Computed values

We ran r2SCAN meta-GGA on La2Pd3AuZn4 [P-4m2] and found that its real dielectric function ε1(633 nm) is -5.5 and its imaginary permittivity ε″ at 633 nm is 14.

We ran r2SCAN meta-GGA on La3Co2In7 [Cmmm] and found that its electron occupation of the 5d subshell per lanthanum atom is 2.2, its centroid of the occupied La 5d PDOS (EF = 0) is -1.88 eV, its electron occupation of the 4f subshell per lanthanum atom is 0.1, its centroid of the occupied La 4f PDOS (EF = 0) is -1.22 eV, its electron occupation of the 3d subshell per cobalt atom is 7.8 and its centroid of the occupied Co 3d PDOS (EF = 0) is -1.86 eV.